AgAl (space group P4/nmm) by HSE06 => unit-cell volume (4 atoms) 67.09 Å³
SrAs2O6 (space group P-31m) by r2SCAN => unit-cell volume (9 atoms) 112.2 Å³
Pb3ZnSe4 (space group P-43m) by r2SCAN => unit-cell volume (Z = 1) 279.6 Å³, volume per atom 34.95 Å³
BAl3P3As (space group P3m1) by GFN1-xTB (tight binding) => unit-cell volume (8 atoms) 153.1 Å³
mercury telluride (space group F-43m) by r2SCAN => unit-cell volume 284.1 Å³, number of formula units Z 4
BaV6O11 (space group P63/mmc) by RPBE => unit-cell volume (36 atoms) 403.2 Å³
RhAs3 (space group Im-3) by vdW-DF2 => unit-cell volume (32 atoms) 699.2 Å³
V3Mo2Al (space group P4/mmm) by r2SCAN => unit-cell volume 86.88 Å³, number of formula units Z 1
Sn2ZrTiO6 (space group P4/mmm) by PBEsol => unit-cell volume 130.2 Å³, number of formula units Z 1
In4BP5 (space group I-4m2) by PET-MAD-S 1.6 (machine-learned potential) => unit-cell volume (20 atoms) 449.3 Å³, volume per atom 22.46 Å³
C13H15FN2O3 (space group P-1) by r2SCAN+rVV10 => unit-cell volume (Z = 2) 593.6 Å³, volume per atom 8.730 Å³
sphalerite-type cadmium selenide by PET-OMat-S+D3(BJ) (machine-learned potential) => unit-cell volume 229.6 Å³, number of atoms in the cell 8